Simulation summary

La6P5Te (C2/m)
functional: r2SCAN+rVV10
mean interband ε2 from 800 to 2500 nm: 0.55

ErGePd2 (Pnma)
functional: r²SCAN
mean interband ε2 from 800 to 2500 nm: 31

Cu4In8Y (I4/mmm)
functional: r²SCAN
mean interband ε2 from 800 to 2500 nm: 68

Pt5ZnBi (P4/mmm)
functional: r²SCAN
mean interband ε2 from 800 to 2500 nm: 59

IrO4Rh (Cmmm)
functional: r²SCAN
mean interband ε2 from 800 to 2500 nm: 12

AsORuY (P4/nmm)
functional: r²SCAN
mean interband ε2 from 800 to 2500 nm: 4.6

In2N2Ti3Zr (P3m1)
functional: r²SCAN
mean interband ε2 from 800 to 2500 nm: 32

BS2Se3Y6 (C2/m)
functional: r²SCAN
mean interband ε2 from 800 to 2500 nm: 6.0

Ba4CaLa3Te8 (R-3m)
functional: r2SCAN+rVV10
mean interband ε2 from 800 to 2500 nm: 1.4

Ga3RhScSn2Y2 (Amm2)
functional: r²SCAN
mean interband ε2 from 800 to 2500 nm: 20

Ca6N2Si5 (Pmmn)
functional: r²SCAN
mean interband ε2 from 800 to 2500 nm: 5.4

Sr2CaPt7Si2 (R-3m)
functional: r²SCAN
mean interband ε2 from 800 to 2500 nm: 39

Hf2AlC (R-3m)
functional: r²SCAN
mean interband ε2 from 800 to 2500 nm: 22

Y2Pt9Bi (P4/mmm)
functional: r²SCAN
mean interband ε2 from 800 to 2500 nm: 35

LaRuZn2 (P21/m)
functional: r²SCAN
mean interband ε2 from 800 to 2500 nm: 42

Y2RuAl4Ge2 (I4/mmm)
functional: r²SCAN
mean interband ε2 from 800 to 2500 nm: 25